DFT results

r²SCAN predicts that Zr2Ta3Si4 (space group P21/c) has a volume of the unit cell of 297.0 Å³ and a number of atoms in the cell of 18.
r2SCAN+D4 predicts that SiO2 (space group P6322) has a volume of the unit cell (12 atoms) of 186.1 Å³.
CHGNet 0.3.0 (machine-learned potential) predicts that Nb6CP5 (space group P2/m) has a volume of the unit cell (12 atoms) of 188.8 Å³.
PBEsol predicts that Cr2TiW2N5 (space group P3m1) has a volume of the unit cell (10 atoms) of 91.45 Å³.
MACE-MPA-0 (machine-learned potential) gives Cd2Zn2SnGeO8 (space group Pmm2) a volume of the unit cell of 179.4 Å³, a number of formula units Z of 1 and a volume per atom of 12.81 Å³.
PET-OMat-S (machine-learned potential) predicts that CSi3 (space group R3m) has a volume of the unit cell (hexagonal axes, Z = 3) of 178.3 Å³.
PBEsol gives ThAu2Al2 (space group I4/mmm) a volume of the unit cell of 200.0 Å³ and a number of formula units Z of 2.
LDA predicts that ScTaO4 (space group Cmmm) has a volume of the unit cell (12 atoms) of 137.7 Å³.